Calculated properties

compound  symmetry  lab value  method  remark  result
CoFeGaO<sub>4</sub>  P4<sub>1</sub>22  CoFeGaO4 (spinel, Fd-3m): saturation moment per atom 0.439 μB (quenched)  r2SCAN+U  the magnetic order is undecided  largest atomic moment 4.00 μB; magnetisation 1.27 T; lead of parallel spins over the best other order 0.0 meV per magnetic atom
Fe2V2O7  C2/m  -  DFT (r2SCAN)  -  largest atomic moment 3.68 μB; magnetisation 0.71 T; size of the spin polarisation at Fermi level 100 %; lead of parallel spins over the best other order 23 meV per magnetic atom
CsO2  Fmmm  -  r2SCAN+U  -  largest atomic moment 0.31 μB; magnetisation 0.00 T; lead of parallel spins over the best other order -28.2 meV per magnetic atom
Eu<sub>2</sub>TiTaO<sub>6</sub>  P4/mmm  -  DFT (r2SCAN)  -  largest atomic moment 6.80 μB; magnetisation 1.27 T; size of the spin polarisation at Fermi level 3 %; lead of parallel spins over the best other order 6 meV per magnetic atom
vanadium(III) oxyfluoride  Cm  -  r2SCAN+rVV10  -  largest atomic moment 1.55 μB; magnetisation 0.72 T; size of the spin polarisation at Fermi level 100 %; lead of parallel spins over the best other order 97 meV per magnetic atom
MnWCl7  P1  -  r2SCAN+rVV10  -  largest atomic moment 4.30 μB; magnetisation 0.00 T; lead of parallel spins over the best other order -7 meV per magnetic atom
lanthanum gadolinium oxide  R3c  -  DFT (r2SCAN)  -  largest atomic moment 6.85 μB; magnetisation 0.00 T; lead of parallel spins over the best other order -1 meV per magnetic atom
CsNb<sub>9</sub>S<sub>18</sub>  P-6m2  -  DFT (r2SCAN)  the magnetic order is undecided  largest atomic moment 0.44 μB; magnetisation 0.03 T; lead of parallel spins over the best other order -1 meV per magnetic atom